{"formula": "Fe4Pt3Ag2", "sg": "C2/m, no. 12", "xc": "BEEF-vdW", "remark": "another spin order may be lower", "magnetic moment [μB per formula unit]": 12.66}
{"formula": "Nd7DySe8", "sg": "Fm-3m", "xc": "r2SCAN+rVV10", "remark": "4f moments left out", "magnetic moment [μB per formula unit]": 0.00}
{"formula": "Sr2FeAl3O8", "sg": "P21", "xc": "r²SCAN", "remark": "other calculations of this phase find no net moment", "magnetic moment [μB per formula unit]": 5.00}
{"formula": "HoB2C2", "sg": "P4/mbm, no. 127", "xc": "PBE", "remark": "4f moments left out", "magnetic moment [μB per formula unit]": 0.00}
{"formula": "TlGa(SO4)2", "sg": "P-3, no. 147", "xc": "r²SCAN", "magnetic moment [μB per formula unit]": 0.00}
{"formula": "Li2BeBCN", "sg": "P-6m2, no. 187", "xc": "r²SCAN", "magnetic moment [μB per formula unit]": 0.00}
{"formula": "Pb4GeTe5", "sg": "R-3m, no. 166", "xc": "r2SCAN+rVV10", "magnetic moment [μB per formula unit]": 0.00}
{"formula": "lithium metavanadate", "sg": "R3c, no. 161", "xc": "r²SCAN", "magnetic moment [μB per formula unit]": 0.00}
{"formula": "Y3Co2Zn", "sg": "P4/mmm, no. 123", "xc": "HISS", "remark": "another spin order may be lower", "magnetic moment [μB per formula unit]": 1.01}
{"formula": "Mn2NiGe", "sg": "P4/mmm, no. 123", "xc": "PBEsol", "remark": "other calculations of this phase find no net moment", "magnetic moment [μB per formula unit]": 4.69}
{"formula": "Mn2Ir4InAl", "sg": "P4/mmm, no. 123", "xc": "rVV10", "remark": "another spin order may be lower", "magnetic moment [μB per formula unit]": 8.06}
{"formula": "CaFeRh", "sg": "Imma", "xc": "r²SCAN", "magnetic moment [μB per formula unit]": 0.00}